Calculations on SrMg2As2 (P-3m1) with r2SCAN+rVV10 yield a static ε_r of 13. Calculations on skippenite (Bi2TeSe2) with r2SCAN+rVV10 yield a static ε_r of 73. Calculations on CaGa2Te4 (I422) with r²SCAN yield a static ε_r of 18. Calculations on Sc2InN3 (Immm) (-1.2% biaxial strain in the (001) plane) with GGA-PBEsol yield a static ε_r of 41. Calculations on KNa2N9 (C2/m) with GGA-PBEsol yield a static ε_r of 5. With r²SCAN, we obtain for KSbS2 (C2/c) a static ε_r of 16. With GGA-PBEsol, we obtain for Al4PAs3 (I-42m) a static ε_r of 11. With r²SCAN, we obtain for Sr3CdZn5O9 (Cc) a static ε_r of 10.